Q: What does rVV10 give for C4H10F4SnS2 [P21/c]?
A: The unit cell volume (84 atoms) is 890.0 Å³.

Q: What does r²SCAN give for cubic Zr2TcCo [Fm-3m]?
A: The unit cell volume is 273.1 Å³ and the number of atoms in the cell is 16.

Q: What does r²SCAN give for tetragonal Zn4SSe2Te [I-42m]?
A: The volume of the unit cell is 371.6 Å³ and the number of formula units Z is 2.

Q: What does MACE-MPA-0 (machine-learned potential) give for BaSr2Fe2SnO9 [P-3m1]?
A: The unit cell volume (Z = 1) is 195.2 Å³ and the volume per atom is 13.01 Å³.

Q: What does HSEsol give for tetragonal Ta3V2 [I4/mmm]?
A: The unit cell volume is 157.9 Å³ and the number of formula units Z is 2.

Task: estimate the GGA-PBE result for monoclinic Er2Fe17C [C2/m].
Answer: volume of the conventional unit cell 515.6 Å³, number of formula units Z 2 and volume per atom 12.89 Å³

Q: What does HSE give for rhombohedral PbB2SnO6 [R-3]?
A: The unit cell volume (hexagonal axes, Z = 3) is 364.9 Å³.

Q: What does GGA-PBEsol give for Pb2NbSnO6 [Pmm2]?
A: The conventional cell volume is 138.4 Å³ and the number of atoms in the cell is 10.

Q: What does r²SCAN give for Fe3Ir4Al [Im-3m]?
A: The volume of the conventional unit cell is 214.4 Å³, the number of atoms in the cell is 16 and the volume per atom is 13.40 Å³.

Task: estimate the GGA-PBEsol result for hexagonal Co3Zn [P-6m2].
Answer: unit cell volume (4 atoms) 43.69 Å³

Q: What does PET-MAD-S 1.6+D3(BJ) (machine-learned potential) give for trigonal Li2TiN2 [P-3m1]?
A: The volume of the unit cell (5 atoms) is 42.77 Å³.

Task: estimate the DFT-LDA result for cubic Sn3SiGe4 [P-43m].
Answer: unit cell volume 203.2 Å³ and number of formula units Z 1

Q: What does r²SCAN give for tetragonal NbPt6Zn [P4/mmm]?
A: The conventional cell volume (8 atoms) is 121.6 Å³.

Q: What does MEAM (force field) give for Pt2Cu [P63/mmc]?
A: The unit cell volume is 85.45 Å³ and the number of formula units Z is 2.

Task: estimate the GGA-PBEsol result for rhombohedral ZnNbF6 [R-3].
Answer: unit cell volume (hexagonal axes) 334.5 Å³ and number of formula units Z 3

Task: estimate the optB88-vdW result for B2 TaMo.
Answer: unit-cell volume 33.65 Å³ and number of atoms in the cell 2

Q: What does GGA-PBEsol give for monoclinic CoTi2Se4 [C2/m]?
A: The volume of the conventional unit cell is 241.1 Å³ and the number of formula units Z is 2.

Task: estimate the RPBE result for Al4As3P [P-43m].
Answer: unit cell volume 186.3 Å³ and number of formula units Z 1

Q: What does GGA-PBEsol give for tetragonal Pt2RhCu9 [P4/mmm]?
A: The cell volume is 147.6 Å³, the number of formula units Z is 1 and the volume per atom is 12.30 Å³.

Task: estimate the r2SCAN+rVV10 result for tetragonal Tl2HgSiTe4 [I-42m].
Answer: unit cell volume (16 atoms) 502.9 Å³

Task: estimate the GGA-PBEsol result for NbAl2W12 [I4/m].
Answer: volume of the conventional unit cell 470.0 Å³ and number of formula units Z 2

Q: What does AM05 give for trigonal InGaAlAs3 [P3m1]?
A: The unit cell volume (Z = 1) is 149.6 Å³.

Q: What does optB88-vdW give for orthorhombic calcium metastannate?
A: The volume of the unit cell (Z = 4) is 252.2 Å³.

Task: estimate the r²SCAN result for Sn5Ge4C3 [Cm].
Answer: conventional cell volume 502.1 Å³ and number of atoms in the cell 24